[r²SCAN] VNi (P4/mmm): cell volume V (Z = 1) = 23.15 Å³, volume per atom = 11.57 Å³